First-principles data

According to r2SCAN meta-GGA, La₃Al₂ (P3̄m1) has a volume of the conventional unit cell (Z = 1) of 155.7 Å³. According to r2SCAN+rVV10, TiBi₂ (I4/mcm) has a volume of the conventional unit cell of 288.2 Å³, a number of formula units Z of 4 and a volume per atom of 24.02 Å³. At the DFT (PBE) level, RuCoPtNi (Pmmm) shows a volume of the conventional unit cell of 51.74 Å³ and a number of formula units Z of 1. At the r2SCAN meta-GGA level, HfTaZr (P4/nmm) shows a volume of the conventional unit cell of 125.7 Å³ and a number of atoms in the cell of 6. At the r2SCAN meta-GGA level, ZrPd₂Ga (Fm3̄m) shows a volume of the conventional unit cell of 264.0 Å³, a number of atoms in the cell of 16 and a volume per atom of 16.50 Å³. At the HSE06 hybrid DFT level, Ag₅InF₈ (I4̄) shows a volume of the conventional unit cell (Z = 2) of 387.4 Å³ and a volume per atom of 13.84 Å³. At the DFT (PBE) level, KAgGeS₃ (P2₁) shows a volume of the conventional unit cell (12 atoms) of 319.8 Å³. At the r2SCAN meta-GGA level, LaLuSc₂O₆ (I4̄2m) shows a volume of the conventional unit cell (20 atoms) of 252.2 Å³. According to DFT (PBE), σ-Ta₂Al has a volume of the conventional unit cell of 515.7 Å³ and a number of atoms in the cell of 30. According to WC, α-Sr3P2O8 (R-3m) has a volume of the conventional unit cell (hexagonal axes, 39 atoms) of 487.7 Å³ and a volume per atom of 12.50 Å³. At the MACE-MPA-0 (machine-learned potential) level, Ti3InO6 (R3) shows a volume of the conventional unit cell (hexagonal axes, 30 atoms) of 338.5 Å³. According to DFT (PBE), LaFeIn₄ (Pmma) has a volume of the conventional unit cell of 282.2 Å³ and a number of formula units Z of 2.